First-principles data

Q: What does DFT-r2SCAN give for Nb5Mo4Cr (P4/mmm)?
A: The energy above the convex hull is 57 meV/atom, the cohesive energy E$_{c}$ is 5.87 eV per atom, the density of states at the Fermi energy is 0.70 per eV per atom, the unrenormalized Sommerfeld coefficient γ$_{0}$ is 16.5 mJ/(mol K²) and the mass density is 9.15 g cm⁻³.

Task: estimate the r2SCAN+U result for TlCoOsO6 (P312).
Answer: energy above the convex hull 93 meV/atom, density of states at the Fermi energy 0.39 per eV per atom, unrenormalized Sommerfeld coefficient γ$_{0}$ 8.28 mJ/(mol K²), mass density 8.66 g cm⁻³ and formation energy per atom including spin-orbit coupling -1.060 eV per atom

Q: What does DFT-r2SCAN give for Ca2YMg5 (I4/mmm)?
A: The energy above the convex hull is 62 meV/atom, the cohesive energy E$_{c}$ is 2.17 eV per atom, the density of states at the Fermi energy is 0.70 per eV per atom, the unrenormalized Sommerfeld coefficient γ$_{0}$ is 13.20 mJ/(mol K²) and the mass density is 2.17 g cm⁻³.

Task: estimate the DFT-r2SCAN result for Bi$_{2}$CoSc$_{5}$ (Pbam, No. 55).
Answer: energy above the convex hull 30 meV/atom, cohesive energy E$_{c}$ 4.22 eV per atom, density of states at the Fermi energy 0.43 per eV per atom, unrenormalized Sommerfeld coefficient γ$_{0}$ 8.08 mJ/(mol K²), mass density 6.35 g cm⁻³ and formation energy per atom including spin-orbit coupling -0.518 eV per atom

Task: estimate the DFT-r2SCAN result for Ca$_{2}$CuPt$_{4}$Si$_{3}$ (P-4m2, No. 115).
Answer: energy above the convex hull 12 meV/atom, cohesive energy E$_{c}$ 5.41 eV per atom, density of states at the Fermi energy 0.52 per eV per atom, unrenormalized Sommerfeld coefficient γ$_{0}$ 12.2 mJ/(mol K²), mass density 9.63 g cm⁻³ and formation energy per atom including spin-orbit coupling -0.909 eV per atom

Q: What does DFT-r2SCAN give for CuZr$_{3}$ (P4/mmm, No. 123)?
A: The energy above the convex hull is 25 meV/atom, the cohesive energy E$_{c}$ is 5.31 eV per atom, the density of states at the Fermi energy is 0.69 per eV per atom, the unrenormalized Sommerfeld coefficient γ$_{0}$ is 6.56 mJ/(mol K²) and the mass density is 6.91 g cm⁻³.

Task: estimate the DFT-r2SCAN result for Ge$_{3}$La$_{2}$Ni$_{4}$Pt (P-4m2, No. 115).
Answer: energy above the convex hull 60 meV/atom, cohesive energy E$_{c}$ 5.04 eV per atom, density of states at the Fermi energy 0.71 per eV per atom, unrenormalized Sommerfeld coefficient γ$_{0}$ 16.7 mJ/(mol K²), mass density 8.94 g cm⁻³ and formation energy per atom including spin-orbit coupling -0.656 eV per atom

Q: What does DFT-r2SCAN give for AlCu$_{3}$La$_{2}$Zn$_{4}$ (P-4m2, No. 115)?
A: The energy above the convex hull is 70 meV/atom, the cohesive energy E$_{c}$ is 3.19 eV per atom, the density of states at the Fermi energy is 0.71 per eV per atom, the unrenormalized Sommerfeld coefficient γ$_{0}$ is 16.7 mJ/(mol K²) and the mass density is 6.76 g cm⁻³.